crystal  space group  case  functional  remark  result  expt.
amorphous 65.8In₂O₃-29.1SnO₂-5.1Ga₂O₃ (mol%)  -  -  r²SCAN+rVV10  a learned potential made the glass  mass density ρ_m 6.805 g/cm^3; elastic modulus 108.045 GPa; average cation CN 5.667; mean bond distance 2.134 Å; formation energy per atom (E_form) -1.796 eV atom⁻¹  -
ZrTiSe2S2  P21/m  2 + 2 superlattice  r²SCAN+D3(BJ)  -  mass per unit volume 4.471 g/cm^3; mean nearest-neighbour distance 2.500 Å; cell parameter a 6.250 Å; cell parameter along the b axis 3.609 Å; unit-cell parameter c 11.89 Å; lattice parameter β (conventional cell) 90.19 °  -
CoHfSi  Pnma, No. 62  -  DFT (r2SCAN)  -  mass per unit volume 10.25 g/cm^3; E_coh per atom 6.06 eV atom⁻¹; density of states at the Fermi energy 0.40 per eV per atom  -
InHgCsF₆  P312, No. 149  -  DFT (r2SCAN)  -  mass per unit volume 4.819 g/cm^3; mean nearest-neighbour distance 2.216 Å; cell parameter a 5.966 Å; unit-cell parameter c 6.285 Å; mean distance between the fluorine site and the 2 closest atoms 2.201 Å  -
amorphous 38.5TiO₂–37.3HfO₂–16.1Ta₂O₅–8.1Nb₂O₅ (mol%)  -  -  r²SCAN+rVV10  a learned potential made the glass  mass density ρ_m 6.644 g/cm^3; elastic modulus 107.871 GPa; average cation CN 5.844; mean bond distance 2.003 Å; formation energy per atom (E_form) -3.273 eV atom⁻¹  -
Fe8Co7Ni  Pm-3m  -  DFT (r2SCAN)  -  mass per unit volume 8.34 g/cm^3; energy relative to competing phases 21 meV/atom; E_coh per atom 4.88 eV atom⁻¹; density of states at the Fermi energy 0.54 per eV per atom  -
TiGaN₂  P2/m, No. 10  -  DFT (r2SCAN)  -  mass per unit volume 4.54 g/cm^3; energy relative to competing phases 442 meV/atom; E_coh per atom 5.13 eV atom⁻¹  -
actinium oxychloride  P4/nmm, No. 129  -  DFT (r2SCAN)  -  mass per unit volume 7.15 g/cm^3; energy relative to competing phases -233 meV/atom; E_coh per atom 6.06 eV atom⁻¹  density = 7.23 g/cm³ (tetragonal)
Al2SnAs2  R3m  -  r²SCAN+rVV10  -  mass per unit volume 4.41 g/cm^3; energy relative to competing phases 74 meV/atom; E_coh per atom 3.83 eV atom⁻¹; density of states at the Fermi energy 0.10 per eV per atom  -
AgPrO  P4/nmm, No. 129  -  DFT-PBEsol  -  mass per unit volume 7.728 g/cm^3; mean nearest-neighbour distance 2.498 Å; cell parameter a 3.904 Å; unit-cell parameter c 7.466 Å; mean distance between the praseodymium site and the 4 closest atoms 2.277 Å  -
FeTm₂C₄  Ibam, No. 72  -  DFT (r2SCAN)  -  mass per unit volume 8.55 g/cm^3; energy relative to competing phases -3 meV/atom; density of states at the Fermi energy 0.02 per eV per atom  -
Sc₄SSe₃Te₂  R3m, No. 160  -  r²SCAN+D3(BJ)  -  mass per unit volume 4.595 g/cm^3; mean nearest-neighbour distance 2.688 Å; cell parameter a 3.922 Å; unit-cell parameter c 57.28 Å; mean distance between the Sc site and its first-shell neighbors 2.703 Å  -
Ga₂GeB₂O₈  P2₁/c, No. 14  -  DFT (r2SCAN)  -  mass per unit volume 5.15 g/cm^3; energy relative to competing phases 48 meV/atom; E_coh per atom 5.61 eV atom⁻¹  -
lead carbonate  R3m, No. 160  -  rev-vdW-DF2  -  mass per unit volume 6.71 g/cm^3; energy relative to competing phases 17 meV/atom  PbCO3 (cerussite, Pnma): density = 6.6 g/cm³ (specific gravity)
pyrochlore Ru₂Ca₂O₇  -  -  DFT (r2SCAN)  -  mass per unit volume 4.94 g/cm^3; energy relative to competing phases 9 meV/atom; E_coh per atom 5.31 eV atom⁻¹  -
CuPt₄Sb₃  P6/mmm, No. 191  -  r²SCAN+rVV10  -  mass per unit volume 12.45 g/cm^3; energy relative to competing phases 338 meV/atom; E_coh per atom 4.66 eV atom⁻¹; density of states at the Fermi energy 0.57 per eV per atom  -